Calculated properties

| crystal | space group | method | cell volume V [Å³] | number of atoms in the cell |
|---|---|---|---|---|
| MgRh₆Y₅ | Immm | DFT (r2SCAN) | 458.6 | 24 |